CaBi2S4 (R-3m) by rVV10 → harmonic mean of the directional hole effective masses 0.536 mₑ, GH 24.32 GPa, VRH-averaged elastic modulus E 60.97 GPa, single-crystal elastic constant C11 93.66 GPa, single-crystal elastic constant C12 27.87 GPa
Mg2ZrGeO6 (#146) by HSE06 (remark: doubtful) → harmonic mean of the directional hole effective masses 2.464 mₑ
MoAl2SbO8 (Cmmm) by r2SCAN (remark: not the ground state) → harmonic mean of the directional hole effective masses 1.405 mₑ, maximum site-projected spin moment 0.887 μ_B
Mg2CuAlSe4 (#121) by r2SCAN → harmonic mean of the directional hole effective masses 0.965 mₑ, GH 22.41 GPa, VRH-averaged elastic modulus E 59.68 GPa, single-crystal elastic constant C11 75.89 GPa, single-crystal elastic constant C12 49.52 GPa
HfPt2S6 (#162) by LDA → harmonic mean of the directional hole effective masses 0.677 mₑ, GH 11.12 GPa, VRH-averaged elastic modulus E 30.69 GPa, single-crystal elastic constant C11 117.5 GPa, single-crystal elastic constant C12 49.52 GPa
MgCdHg2Se4 (#121) by r2SCAN → harmonic mean of the directional hole effective masses 0.188 mₑ
Ba3CdSn2O8 (#6) by r2SCAN → harmonic mean of the directional hole effective masses 2.264 mₑ, highest zone-center phonon frequency of the computed cell 589.9 cm^-1, energy of mixing ΔE_mix (reference states: Ba2SnO4 and Cd2SnO4, both in space group Pbam) 17.53 meV atom⁻¹
Na2Se5 (#12) by MGGAC → harmonic mean of the directional hole effective masses 0.471 mₑ
SrPbN2 (I-42d) by PBEsol → harmonic mean of the directional hole effective masses 0.332 mₑ
Sr2NiI6 (#12) by HSE06 → harmonic mean of the directional hole effective masses 1.043 mₑ, maximum site-projected spin moment 1.605 μ_B
CaCdH2O2F2 (#6) by PBEsol (remark: doubtful) → harmonic mean of the directional hole effective masses 2.305 mₑ
Zn3InAlSe6 (R3) by r2SCAN → harmonic mean of the directional hole effective masses 0.518 mₑ
delafossite ScCuO2 (R-3m), +3% biaxial strain in the (11-20) plane by PBEsol (remark: doubtful) → harmonic mean of the directional hole effective masses 0.952 mₑ
rock-salt sodium bromide, uniaxial [110] strain of +2%, laterally clamped by LDA → harmonic mean of the directional hole effective masses 0.986 mₑ, ΔE vs. the undeformed cell 1.372 meV atom⁻¹, σ_uniaxial (tensile > 0) 0.858 GPa
Sc2NaCuO4 (#166), periodic 1/1 multilayer by PBEsol (remark: doubtful) → harmonic mean of the directional hole effective masses 5.631 mₑ
w-aluminium nitride by BLYP → harmonic mean of the directional hole effective masses 0.718 mₑ
NaLu2NbO6 (#146) by BLYP (remark: doubtful) → harmonic mean of the directional hole effective masses 3.123 mₑ
RbNiO6I (#149), external pressure of 6 GPa by r2SCAN (remark: doubtful) → harmonic mean of the directional hole effective masses 3.546 mₑ
Sr4PoS3 (#221) by SG4 → harmonic mean of the directional hole effective masses 0.365 mₑ
KAlTe2 (#122) by PBEsol → harmonic mean of the directional hole effective masses 0.475 mₑ, single-crystal elastic constant C11 49.14 GPa, single-crystal elastic constant C12 18.33 GPa, single-crystal elastic constant C13 14.29 GPa, single-crystal elastic constant C33 15.93 GPa
Sr4SbBiO (#107) by r²SCAN-L → harmonic mean of the directional hole effective masses 0.302 mₑ